DFT results

## CdLuPO (R3̄m, #166)
MACE-MPA-0 (machine-learned potential) results
unit-cell volume (hexagonal axes, Z = 6): 428.1 Å³
volume per atom: 17.84 Å³

## GaZr₃Se (Cmcm, #63)
MACE-MPA-0 (machine-learned potential) results
remark: doubtful: it relaxed to a cell whose proportions differ from the given one's by over 8%
unit-cell volume: 417.8 Å³
number of atoms in the cell: 20

## InGaNAs (Cm)
LDA results
volume of the conventional unit cell (24 atoms): 443.4 Å³

## PtRbCsC₂ (P3m1, #156)
HSE06 results
unit cell volume (Z = 1): 141.0 Å³

## AgAl5S8 (F-43m)
r2SCAN results
cell volume V (Z = 4): 1035 Å³

## PdGd (Cmcm, #63)
r2SCAN results
cell volume V (Z = 4): 182.8 Å³
volume per atom: 22.85 Å³

## NbRu2Cu (P4/mmm)
HSE06 results
volume of the unit cell: 55.38 Å³
number of atoms in the cell: 4

## ordered Hf₀.₅Zr₀.₅RuSb (P4̄m2, #115)
vdW-DF2 results
unit cell volume (6 atoms): 136.6 Å³

## Al₅Nb (P6₃22, #182)
PBE results
volume of the conventional unit cell: 196.5 Å³
number of formula units Z: 2

## Ga4AlIn3Sb8 (P3m1)
MACE-MPA-0 (machine-learned potential) results
conventional cell volume: 513.1 Å³
number of atoms in the cell: 16

## orthorhombic neodymium(III) sulfide
r2SCAN results
unit-cell volume: 478.0 Å³
number of formula units Z: 4

## Ge₅Sb₂Te₅ (Cm, #8)
r2SCAN+D4 results
unit-cell volume (Z = 2): 686.2 Å³
volume per atom: 28.59 Å³

## Ga₆ZnCu₂Ti₃ (P4/mmm, #123)
r2SCAN+rVV10 results
conventional cell volume (12 atoms): 171.5 Å³
volume per atom: 14.29 Å³

## UCs₄O₅ (I4/m, #87)
r2SCAN results
conventional cell volume: 521.6 Å³
number of atoms in the cell: 20

## Zn₃STe₂ (C222, #21)
HSE06 results
unit-cell volume (12 atoms): 279.5 Å³
volume per atom: 23.29 Å³

## SrCaCd2 (Amm2)
PBEsol results
unit cell volume (8 atoms): 250.4 Å³
volume per atom: 31.30 Å³

## Mo₄TaS₁₀ (P1, #1)
r2SCAN+rVV10 results
conventional cell volume: 271.4 Å³
number of atoms in the cell: 15

## VTaTi₂Ge₂ (Immm, #71)
optB88-vdW results
volume of the unit cell (Z = 2): 193.9 Å³

## AuMn₃W₂ (P6₃/mmc, #194)
PBEsol results
cell volume (Z = 2): 157.3 Å³

## Pt₂Ta₈C₇ (P4/mmm, #123)
r2SCAN results
unit cell volume: 206.7 Å³
number of atoms in the cell: 17

## indium(I) chloride (Cmcm, #63)
MACE-MPA-0 (machine-learned potential) results
unit cell volume (8 atoms): 253.1 Å³

## V₂LiNaO₆ (C2/c, #15)
PBE+U results
volume of the conventional unit cell: 575.6 Å³
number of formula units Z: 4

## AlIn₃Sb₄ (I4̄2m, #121)
HSE06 results
cell volume V: 536.0 Å³
number of formula units Z: 2

## GaAu₆AgBa₂ (R3̄m, #166)
r2SCAN results
cell volume (hexagonal axes): 760.5 Å³
number of formula units Z: 3

## Ca2AlTiSi2O9F (P1)
r2SCAN results
unit cell volume (Z = 1): 179.4 Å³

## Zn₃Ru₂Y (P6/mmm, #191)
HSE06 results
volume of the conventional unit cell (Z = 1): 99.18 Å³

## Mn7As3 (P4)
r2SCAN+rVV10 results
unit cell volume (Z = 3): 454.8 Å³

## AlO(OH) (Pmn21)
HSE06 results
cell volume V: 56.16 Å³
number of atoms in the cell: 8

## CdInLa₂ (P4/mmm, #123)
PET-OMat-S (machine-learned potential) results
conventional cell volume (4 atoms): 123.4 Å³

## Y₂BaSi₂S₈ (Cc, #9)
r2SCAN results
cell volume: 1241 Å³
number of formula units Z: 4

## LaPtCuGe2 (P4/nmm)
r2SCAN results
volume of the unit cell (10 atoms): 189.4 Å³
volume per atom: 18.94 Å³

## 3R-molybdenum disulfide (R3m, #160)
LDA results
cell volume V (hexagonal axes, Z = 3): 152.2 Å³